* CaP3 (P-1): r2SCAN with spin–orbit coupling (remark: The undoped crystal's own electrons and holes change the coefficient by 10 μV/K or more up to 10¹⁹ per cm³ at 300 K, up to 10²⁰ at 600 K and up to 10²⁰ at 900 K, and the second set's often at heavier doping and lower temperature too. Those values, of which some even have their sign reversed, hang on the gap, and on giving electrons and holes the same relaxation time. r2SCAN usually makes a gap too narrow. HSE06 gives these bands a gap of 0.33 eV) undoped electrical conductivity over relaxation time along the best-conducting direction at 300 K 1.5 ×10¹⁸ per Ω m s, undoped electrical conductivity over relaxation time along the best-conducting direction at 600 K 3.4 ×10¹⁸ per Ω m s, undoped electrical conductivity over relaxation time along the best-conducting direction at 900 K 5.8 ×10¹⁸ per Ω m s, relaxation-time-normalized conductivity at 300 K (undoped, second-highest principal value) 0.53 ×10¹⁸ per Ω m s, relaxation-time-normalized conductivity at 600 K (undoped, second-highest principal value) 1.8 ×10¹⁸ per Ω m s, relaxation-time-normalized conductivity at 900 K (undoped, second-highest principal value) 3.8 ×10¹⁸ per Ω m s
* BaSnS₂O₈ (P3̄): HSE06 hybrid DFT high-frequency dielectric constant 2.87, refractive index 1.69, double refraction 0.027, below-bandgap Fresnel reflectance 0.066, electronic dipole polarizability 17.4 Å³ per formula unit
* KNaV4O9·2H2O (C2/c): r2SCAN+U elastic constant C46 -1.3 GPa
* LiLaNI (R3m): HSE06 hybrid DFT (remark: doubtful: it includes the strain energy of another functional's geometry) formation energy per atom -1.34 eV per atom
* AuAsS₂ (Pm): SevenNet-l3i5+D3(BJ) (machine-learned potential) (remark: doubtful: it relaxed to a cell whose proportions differ from the given one's by over 8%) lowest zone-center optical phonon frequency (negative if imaginary) 57.27 cm^-1
* rubidium mercury tin telluride (Rb₂Hg₂SnTe₄) (C2/m): r2SCAN+rVV10 shifted to the HSE06 gap n(589 nm) at 10° from c 3.25, n(589 nm) nearly ⊥ bc 3.71, refractive index at 589 nm for light polarized along b 3.74
* 2H-CuInO2 (P63/mmc): r2SCAN with spin–orbit coupling (remark: The undoped crystal's own electrons and holes change the coefficient by 10 μV/K or more up to 10¹⁹ per cm³ at 600 K and up to 10²⁰ at 900 K, and the second set's often at heavier doping and lower temperature too. Those values, of which some even have their sign reversed, hang on the gap, and on giving electrons and holes the same relaxation time. r2SCAN usually makes a gap too narrow. HSE06 gives these bands a gap of 1.68 eV) thermoelectric power of the undoped crystal at 600 K -336 uV/K, thermoelectric power of the undoped crystal at 900 K -221 uV/K
* V₂H (divanadium hydride) (I4₁/amd): r2SCAN meta-GGA critical temperature for superconductivity with Coulomb parameter μ* = 0.10 7.9 K, critical temperature for superconductivity with Coulomb parameter μ* = 0.16 3.8 K
* Im-3m Li(110) on Pm-3m YPt3(111): r2SCAN+rVV10 work per unit area to separate the interface into two free surfaces 2.40 J m-2, shortest nearest-neighbour distance across the interface 2.39 Å, ΔΦ (film relative to the substrate) -1.16 eV
* Sc₂TeSe (R3m): rev-vdW-DF2 density of electronic states g(E) within roughly 0.2 eV on either side of the Fermi level 0.292 states/eV per atom, avg. Fermi velocity vF 2.447 10⁵ m/s
* antifluorite potassium selenide: HSE06 hybrid DFT calculated smallest valence-to-conduction band separation at the same k-point 3.09 eV, density 2.28 g/cm^3, formation energy with respect to competing phases -193 meV atom⁻¹; vs expt.: density = 2.29 g/cm³
* lead ytterbium copper selenide (PbYbCuSe₃) (Cmcm): r2SCAN meta-GGA EFG tensor eigenvalue Vzz for Pb -9.06 ×10²¹ V/m², asymmetry parameter η of the Pb EFG tensor 0.07, EFG tensor eigenvalue Vzz for Cu -1.59 ×10²¹ V/m², asymmetry parameter η of the Cu EFG tensor 0.44, Cu quadrupolar coupling constant CQ (absolute value) 8.45 MHz, maximum copper nuclear quadrupole resonance (NQR) frequency 4.36 MHz
* Cu2In2SeS3 (C2), Mg on In's site, in the growth that favours it most: r2SCAN with HSE06 band edges formation energy in the 0 charge state with the Fermi level at the valence band maximum 0.87 eV, formation energy in the -1 charge state with the Fermi level at the valence band maximum 0.92 eV
* nickel vanadium sulfide (Ni₃VS₄) (P4̄3m): r2SCAN meta-GGA G-modulus 26.0 GPa, elastic modulus 67.0 GPa, Poisson's coefficient ν 0.29, density 4.10 g/cm^3, B 53.2 GPa, universal anisotropy 1.0
* rutile-type ZrO2 (P42/mnm): TPSS (remark: doubtful: it includes the strain energy of another functional's geometry) formation energy per atom -3.45 eV per atom; vs expt.: ZrO2 (phase not stated): formation enthalpy = -1080 kJ/mol, or -3.73 eV/atom (298 K)
* MnCuTeO₆ (Pc): r2SCAN+U formation energy per atom -1.28 eV per atom
* calcium tin nitride (Ca₉Sn₃N₂) (P3̄m1): r2SCAN meta-GGA magnetisation μ0M 0.031 T, DOS spin polarization at EF 8 %
* La2Ir3AgGe4 (P-4m2): r2SCAN meta-GGA unscreened intraband plasma energy 3.87 eV, smallest eigenvalue of the unscreened plasma frequency tensor 1.94 eV, energy of the lowest-lying plasmon 15.40 eV, plasmonic figure of merit −ε′/ε″ at 633 nm 0.30, opaque-surface solar absorptance α_sol 42 %, T_lum (film thickness 10 nm) 40 %
* TlAs₂O₆ (P3̄1m): r2SCAN with spin–orbit coupling Seebeck coefficient Sa of the undoped material at 900 K -703 uV/K, undoped c-axis Seebeck coefficient at 900 K -500 uV/K
* rubidium lithium zinc oxide (RbLiZnO₂) (I4̄m2): r2SCAN meta-GGA mean atomic volume 14.0 A^3/atom
* K₃As₂Br₉ (P3̄m1): HSE06 hybrid DFT calculated smallest valence-to-conduction band separation at the same k-point 2.41 eV, calculated electronic band gap Eg with SOC included 2.37 eV
* CaSr₂NP (Imma): r2SCAN meta-GGA mean atomic volume 24.1 A^3/atom
* KHSe₃ (P1̄): r2SCAN+rVV10 average electron effective mass 0.42 m0
* K3Rh(C2O4)2Cl2·4H2O (C2/m): r2SCAN meta-GGA potassium 3p occupation number per atom 6.0, VBM-referenced center of mass of the occupied K 3p partial DOS -11.66 eV, rhodium 4d occupation number per atom 7.4, VBM-referenced center of mass of the occupied Rh 4d partial DOS -1.69 eV, hydrogen 1s occupation number per atom 0.4, VBM-referenced center of mass of the occupied H 1s partial DOS -7.31 eV